Computed values

VGa2 [P6222]
functional: PBEsol+DMFT
Sommerfeld coefficient γ: 10.476 mJ/(mol K²)